DFT results

C4H5LiO6 [P2_1, No. 4], free holes
functional: r²SCAN with spin–orbit coupling
remark: The holes are so heavy that they may hop rather than move in bands, which the calculation assumes
Seebeck coefficient α for a doping density of 1e+18/cm³ at 900 K: 838 uV/K
Seebeck coefficient α for a doping density of 1e+19/cm³ at 900 K: 640 uV/K
Seebeck coefficient α for a doping density of 1e+20/cm³ at 900 K: 441 uV/K
Seebeck coefficient α for a doping density of 1e+21/cm³ at 900 K: 239 uV/K

BaCaPH [P6_3mc, No. 186]
functional: PBEsol
conduction-band effective mass: 1.70 m0

amorphous Al2O3 with a crystalline Ta3HfC4 overlayer, interfacial oxygen 7 nm⁻²
functional: r²SCAN with HSE06 band edges
remark: a learned potential made the glass; doubtful
p-type Schottky barrier height: 4.002 eV

Y2SeS2 [Immm, No. 71]
functional: r²SCAN+rVV10
√⟨u_a²⟩ of Y at 298 K: 0.081 Å
root-mean-square displacement of yttrium atoms along b at 298 K: 0.085 Å
square root of the c-axis mean-square displacement (MSD) of Y at 298 K: 0.097 Å
√⟨u_a²⟩ of Se at 298 K: 0.080 Å
root-mean-square displacement of selenium atoms along b at 298 K: 0.193 Å
square root of the c-axis mean-square displacement (MSD) of Se at 298 K: 0.090 Å

Na2GeOS2 [Cmc2_1, No. 36]
functional: r²SCAN
modulus of rigidity: 16 GPa
Young modulus: 40 GPa

NbO(PO4) [Cc, No. 9]
functional: r²SCAN
energy above the hull (EAH): 11 meV/atom
cohesive energy per atom: 6.11 eV atom⁻¹
density: 3.76 g/cm^3

PbPrO2Cl [P2_1/m, No. 11]
functional: r²SCAN
remark: 4f levels left out
calculated smallest valence-to-conduction band separation at the same k-point: 3.69 eV
calculated fundamental gap including spin–orbit effects: 3.34 eV
calculated smallest same-k valence-to-conduction gap with SOC: 3.56 eV

trirutile Al2TeO6
functional: r²SCAN
calculated smallest valence-to-conduction band separation at the same k-point: 3.06 eV

CaSnIrO6 [P-31c, No. 163]
functional: r²SCAN
tin 5s occupation number per atom: 0.6
barycentre of the filled part of the Sn 5s band referenced to the valence band edge E_v: -6.34 eV
tin 5p occupation number per atom: 0.8
barycentre of the filled part of the Sn 5p band referenced to the valence band edge E_v: -4.33 eV
iridium 5d occupation number per atom: 6.0
barycentre of the filled part of the Ir 5d band referenced to the valence band edge E_v: -4.80 eV

TaNbCr3Co [P2/c, No. 13], 2 + 2 superlattice
functional: SOGGA
remark: doubtful: it includes the strain energy of another functional's geometry
formation energy per atom: -0.10 eV atom⁻¹

Be4B6O12Se [I-43m, No. 217]
functional: r²SCAN
energy above the hull (EAH): 0.0 meV/atom
cohesive energy per atom: 6.47 eV atom⁻¹
density: 3.30 g/cm^3

La6O8Se [R-3, No. 148]
functional: r²SCAN
bulk modulus: 53.4 GPa

Ca2PdO4 [Pbam, No. 55], fluorine on the oxygen site (F_O), site 4h at 0.13 0.8 0.5, in equilibrium with the phases into which the crystal would decompose
functional: r²SCAN with HSE06 band edges
remark: further charges may be stable
ΔE_f(q = +1) with the Fermi energy at the VBM: -0.43 eV

3R-MoS2, (0001) facet
functional: r²SCAN+rVV10
E_surf: 0.19 J/m²

ScTi5C6 [C2/m, No. 12]
functional: r²SCAN
real part of the relative permittivity at 633 nm: -0.13
imaginary relative permittivity (2nk) at 633 nm: 14

LiHCl2 [Cm, No. 8]
functional: r²SCAN+rVV10
energy above the hull (EAH): 38 meV/atom
cohesive energy per atom: 2.99 eV atom⁻¹
density: 1.72 g/cm^3